We ran r2SCAN on Na2SrSiO4 (space group I-42m) and found that its cell volume V is 209.0 Å³ and its number of atoms in the cell is 16. We ran PBE on Hf4Mn4P7 (space group I4/mmm) and found that its cell volume V (60 atoms) is 817.2 Å³. We ran PET-MAD-S 1.6 (machine-learned potential) on sphalerite-type cadmium telluride and found that its cell volume V is 281.6 Å³ and its number of atoms in the cell is 8. When Rb12IClBr10 (space group C2/m) is calculated with PET-MAD-S 1.6 (machine-learned potential), the cell volume V (Z = 2) is 1715 Å³ and the volume per atom is 35.73 Å³.